DFT results

Crystal & Symmetry & Case & Functional & Remark & Result & observed \\
\hline
TaCrC$_{2}$ & P4/mmm & - & MACE-MPA-0 (machine-learned potential) & - & G$_{H}$ 152.5 GPa; VRH Young's modulus 389.2 GPa; single-crystal elastic constant C11 497.8 GPa; single-crystal elastic constant C12 227.2 GPa; single-crystal elastic constant C13 153.3 GPa; single-crystal elastic constant C33 549.3 GPa & - \\
IrNb & - & film, in (001) orientation,, ca. 10 Å thick & DFT-HSE06 & - & work function 4.05 eV & - \\
sodium(110) deposited on tantalum nitride (001) (rock salt structure) & - & - & r2SCAN+rVV10 & - & Young–Dupré contact angle 0 deg; interface distance d$_{int}$ 2.36 angstrom & - \\
MgZnS2 & Pmc21 & electrons & HSE06 + SOC & - & Seebeck coefficient at 600 K and a carrier concentration of 1e+18 cm⁻³ -400 uV/K; Seebeck coefficient at 600 K and a carrier concentration of 1e+19 cm⁻³ -210 uV/K; Seebeck coefficient at 600 K and a carrier concentration of 1e+20 cm⁻³ -69 uV/K & - \\
RuYH$_{5}$ & Immm & - & DFT-r2SCAN & - & energy above the ground-state hull 41 meV atom⁻¹; cohesion energy 3.59 eV per atom; calculated density 5.37 g/cc & - \\
VO(AsO$_{4}$) (vanadyl arsenate) & P2$_{1}$/c & - & r2SCAN+rVV10 & - & average vibrational frequency of the vanadium atoms 356 cm-1; average vibrational frequency of the arsenic atoms 321 cm-1; average vibrational frequency of the oxygen atoms 478 cm-1 & - \\
ScBiO$_{4}$ & P2/c & - & r2SCAN + SOC & - & n$_{i}$ at 900 K 1.3e+16 cm⁻³ & - \\
tetragonal titanium diantimonide (101) on cubic indium oxide (110) & - & - & r2SCAN+rVV10 & - & shortest nearest-neighbour distance across the interface 1.73 angstrom; interfacial dipole energy 0.20 eV & - \\
Au$_{2}$AgCa$_{2}$ & Immm & - & DFT-r2SCAN & - & bulk modulus B$_{0}$ 62 GPa & - \\
Mg$_{2}$GeS$_{4}$ & Pnma & point defect F$_{S}$, 8d: 0.17, 0.52, 0.25 & r2SCAN with HSE06 band edges & further charges may be stable & PL band width W(300 K) for hole capture by the -1 state 0.53 eV & - \\
C$_{10}$H$_{12}$O$_{8}$ & P-1 & external pressure of 1.5 GPa & mBJ & - & calculated minimum direct band gap 4.137 eV & - \\
AlO(OH) & Pmn21 & - & optB86b-vdW & - & E$_{f}$ -2.42 eV per atom & AlO(OH) (γ, boehmite, Cmcm): formation enthalpy -236.09 kcal/mol (298 K) \\
C30H18O6 & P-1 & - & DFT-HSE06 & - & calculated minimum direct band gap 2.97 eV; calculated energy gap including spin-orbit interaction 2.95 eV & - \\
PdSr$_{3}$As$_{4}$ & Immm & - & r2SCAN+rVV10 & - & Sr 4d partial density of states at the Fermi level per eV per Sr atom 0.090; Pd 4d partial density of states at the Fermi level per eV per Pd atom 0.24; As 4s partial density of states at the Fermi level per eV per As atom 0.020; As 4p partial density of states at the Fermi level per eV per As atom 0.22 & - \\
AgPdMgGe & F-43m & - & DFT-r2SCAN & - & Pd 4d partial density of states at the Fermi level per eV per Pd atom 0.19; Ag 4d partial density of states at the Fermi level per eV per Ag atom 0.048; Ge 4s partial density of states at the Fermi level per eV per Ge atom 0.070; Ge 4p partial density of states at the Fermi level per eV per Ge atom 0.48 & - \\
Al$_{4}$Pd$_{2}$Y & Pnma & - & DFT-r2SCAN & - & imaginary part of the interband dielectric function at 0.5 eV 59; imaginary part of the interband dielectric function at 0.75 eV 43; imaginary part of the interband dielectric function at 1 eV 37; imaginary part of the interband dielectric function at 1.25 eV 28; imaginary part of the interband dielectric function at 1.5 eV 21; imaginary part of the interband dielectric function at 2 eV 14 & - \\